Simulation summary

With r2SCAN, we obtain for IrPdIn2 [#123] a heat of formation of -0.34 eV per atom.